At the SevenNet-l3i5 (machine-learned potential) level, Al$_2$YLaO$_6$ (space group Fm$\bar{3}$m) shows a volume of the conventional unit cell of 427.9 Å³ and a number of formula units Z of 4. According to MACE-MPA-0 (machine-learned potential), SnS$_2$ (space group Pnnm) has a volume of the conventional unit cell of 160.8 Å³ and a number of formula units Z of 2. According to r²SCAN, Pt$_4$Se (space group P$\bar{4}$2$_1$c) has a volume of the conventional unit cell of 162.1 Å³, a number of atoms in the cell of 10 and a volume per atom of 16.21 Å³. At the r2SCAN+D4 level, Li4Cu2Te3 (space group P-3m1) shows a volume of the conventional unit cell (Z = 1) of 187.7 Å³. According to PET-MAD-S 1.6 (machine-learned potential), Hf2ZrZn3Al6 (space group C2/m) has a volume of the conventional unit cell (Z = 2) of 393.5 Å³. At the PET-OMat-S (machine-learned potential) level, Cd$_2$MgSSe$_2$ (space group P3m1) shows a volume of the conventional unit cell of 130.9 Å³, a number of formula units Z of 1 and a volume per atom of 21.82 Å³. At the r²SCAN level, Au$_5$Ag$_2$Sr$_4$ (space group P2/m) shows a volume of the conventional unit cell of 291.9 Å³ and a number of formula units Z of 1. According to PBE, ScYH$_6$O$_6$ (space group P$\bar{6}$) has a volume of the conventional unit cell of 117.3 Å³, a number of formula units Z of 1 and a volume per atom of 8.381 Å³. At the PET-OMAD-S (machine-learned potential) level, MgCl$_2$ (space group Pnnm) shows a volume of the conventional unit cell of 128.3 Å³ and a number of formula units Z of 2. At the r²SCAN level, ErCrO$_5$H (space group P2$_1$/c) shows a volume of the conventional unit cell (Z = 8) of 743.7 Å³ and a volume per atom of 11.62 Å³. According to HSEsol, InAg$_{16}$Ca$_7$Te$_{16}$ (space group P$\bar{3}$m1) has a volume of the conventional unit cell (40 atoms) of 1063 Å³. According to LDA, Li5PO (space group P4/mmm) has a volume of the conventional unit cell (Z = 1) of 74.61 Å³. At the PBEsol level, AlCo$_2$V (space group P4/mmm) shows a volume of the conventional unit cell (16 atoms) of 183.9 Å³. At the PBEsol level, HfVGa (space group P4/nmm) shows a volume of the conventional unit cell of 98.10 Å³ and a number of formula units Z of 2. According to PET-MAD-S 1.6 (machine-learned potential), SnHf$_2$Mg (space group P4/mmm) has a volume of the conventional unit cell of 84.00 Å³, a number of atoms in the cell of 4 and a volume per atom of 21.00 Å³. According to PET-OMat-S (machine-learned potential), Rb2Na2SeTe (space group P4mm) has a volume of the conventional unit cell of 211.6 Å³, a number of atoms in the cell of 6 and a volume per atom of 35.26 Å³. At the r²SCAN level, GaNi$_4$Y$_4$ (space group C2/m) shows a volume of the conventional unit cell of 345.3 Å³, a number of atoms in the cell of 18 and a volume per atom of 19.18 Å³. At the PET-OMat-S (machine-learned potential) level, Al$_{16}$Ir$_2$Ti$_3$Hf (space group I4mm) shows a volume of the conventional unit cell of 726.3 Å³, a number of formula units Z of 2 and a volume per atom of 16.51 Å³. At the PBE level, PbI$_2$ (space group Pa$\bar{3}$) shows a volume of the conventional unit cell (12 atoms) of 518.3 Å³. According to PBE+D3(BJ), SnSi$_5$C$_6$ (space group P31m) has a volume of the conventional unit cell (12 atoms) of 133.2 Å³. According to r2SCAN+rVV10, WZrSe$_3$Te (space group P3m1) has a volume of the conventional unit cell of 144.3 Å³ and a number of formula units Z of 1. At the r2SCAN+rVV10 level, Cd$_2$PbSnBr$_4$I$_4$ (space group P$\bar{1}$) shows a volume of the conventional unit cell of 424.9 Å³ and a number of atoms in the cell of 12. At the r2SCAN+rVV10 level, TaInF$_8$ (space group P4/m) shows a volume of the conventional unit cell (10 atoms) of 226.8 Å³. At the r²SCAN level, ScAlSe3 (space group Pnma) shows a volume of the conventional unit cell (20 atoms) of 526.8 Å³ and a volume per atom of 26.34 Å³. According to r2SCAN+rVV10, SrAu2Al3 (space group P6/mmm) has a volume of the conventional unit cell of 118.4 Å³, a number of atoms in the cell of 6 and a volume per atom of 19.74 Å³. At the HSE06+D3 level, GdK$_3$F$_6$ (space group P2$_1$/c) shows a volume of the conventional unit cell (20 atoms) of 369.8 Å³. At the r²SCAN level, Al$_2$CoMn$_2$B$_2$ (space group Cmmm) shows a volume of the conventional unit cell of 134.6 Å³ and a number of atoms in the cell of 14. According to MACE-MPA-0+D3(BJ) (machine-learned potential), Ge$_2$CO$_2$ (space group I$\bar{4}$m2) has a volume of the conventional unit cell (Z = 2) of 124.4 Å³. According to r2SCAN+rVV10, AuRbH$_3$ (space group I4/mmm) has a volume of the conventional unit cell of 309.4 Å³, a number of atoms in the cell of 20 and a volume per atom of 15.47 Å³. At the r²SCAN level, PdBaS$_2$ (space group Cmcm) shows a volume of the conventional unit cell of 413.8 Å³ and a number of atoms in the cell of 16. At the PBE level, ZrSi$_2$O$_6$ (space group C2) shows a volume of the conventional unit cell of 285.0 Å³ and a number of atoms in the cell of 18. At the SevenNet-l3i5 (machine-learned potential) level, WTa$_2$Ge$_6$ (space group C222) shows a volume of the conventional unit cell of 289.9 Å³ and a number of formula units Z of 2.